Computed values

| Crystal | Symmetry | Functional | Remark | Result |
|---|---|---|---|---|
| LiBa2LaPb2 | P-4m2 | DFT (PBE) | - | total magnetic moment 0.00 μB/formula unit |
| LaLuV2O6 | P21 | r2SCAN+U | - | total magnetic moment 0.00 μB/formula unit |
| Sc3ZrN | Pm-3m | r2SCAN meta-GGA | - | magnetic moment 0.00 μB/formula unit |
| Co2NiPt | P4/mmm | r2SCAN meta-GGA | - | net moment 5.01 μB/formula unit |
| RuV3O8 | Cmmm | DFT (PBE) | doubtful; another spin order may be lower | magnetic moment 0.90 μB per formula unit |
| AlTiTaO6 | P321 | HSE06 hybrid DFT | - | total spin moment 0.00 μB per formula unit |
| Cr2S3 | Pbcn | r2SCAN meta-GGA | - | net moment 6.0 μB/formula unit |
| Ca7SnGe12O32 | Cm | HSE06 hybrid DFT | - | total spin moment per formula unit 0.00 μB |
| Ti2ClF5 | Amm2 | r2SCAN+rVV10 | - | magnetic moment 0.00 μB/formula unit |
| AuAsO4 | C2/c | r2SCAN+rVV10 | - | total spin moment per formula unit 0.00 μB |
| Bi4CuGeIr7Te3Se8 | R3 | r2SCAN meta-GGA | - | magnetic moment per formula unit 0.00 μB |
| CaIrGe2 | Immm | r2SCAN meta-GGA | - | net magnetic moment 0.00 μB per formula unit |
| NaCrV2O7 | C2 | r2SCAN+U | - | magnetic moment per formula unit 0.00 μB |
| Th4Ge3Bi | Pmmm | r2SCAN+rVV10 | - | magnetic moment 0.00 μB/formula unit |
| CaCo2As2 | I4/mmm | r2SCAN+rVV10 | - | net magnetic moment 1.63 μB/formula unit |
| Sn2GeCl6 | P21/c | r2SCAN+rVV10 | - | total magnetic moment per formula unit 0.00 μ_B |
| Sr2CoO4 | Ama2 | r2SCAN meta-GGA | - | total magnetic moment 0.00 μB per formula unit |
| La2Ir4ZnGe3 | P-4m2 | r2SCAN meta-GGA | - | total magnetic moment 0.00 μB per formula unit |
| Cs3Mn2CrF12 | Amm2 | HSEsol | another spin order may be lower | net moment 11.00 μB/formula unit |
| arsenic(III) oxychloride | P21/c | r2SCAN meta-GGA | - | M_tot 0.00 μB per formula unit |
| Rh2ZrTe4 | C2/m | r2SCAN+rVV10 | - | total spin moment 0.00 μB per formula unit |
| CBTi | Cmc21 | HSE06 hybrid DFT | - | magnetic moment per formula unit 0.00 μB |
| TiCrP8 | C2 | MS0 | another spin order may be lower | total magnetic moment 1.70 μB/formula unit |
| GdSc2ZnN | P4/mmm | LDA (VWN) | another spin order may be lower | total spin moment 7.39 μB per formula unit |